First-principles data

| formula | space group | method | result |
|---|---|---|---|
| SnSiC2 | P-4m2 | DFT (LDA) | volume of the conventional unit cell (4 atoms) 49.80 Å³ |
| Na4(CO3)F2 | P1 | DFT-r2SCAN | volume of the conventional unit cell 123.8 Å³; number of formula units Z 1; volume per atom 12.38 Å³ |
| La3IrSi6O18 | P3 | DFT-r2SCAN | volume of the conventional unit cell 385.6 Å³; number of formula units Z 1; volume per atom 13.77 Å³ |
| BaLa2O4 | Fd-3m, No. 227 | DFT-HSE06 | volume of the conventional unit cell (Z = 8) 1146 Å³ |
| SnGe4SeTe4 | R3m, No. 160 | PET-OMat-S (machine-learned potential) | volume of the conventional unit cell (hexagonal axes) 853.9 Å³; number of atoms in the cell 30; volume per atom 28.46 Å³ |
| BaMnFe3O7 | C2, No. 5 | DFT-HSE06 | volume of the conventional unit cell 316.8 Å³; number of formula units Z 2 |
| Sr3GaO | Pm-3m, No. 221 | DFT-PBEsol | volume of the conventional unit cell 131.0 Å³; number of atoms in the cell 5; volume per atom 26.19 Å³ |
| LiAgZn2 | Fm-3m, No. 225 | DFT-PBEsol | volume of the conventional unit cell (16 atoms) 231.3 Å³ |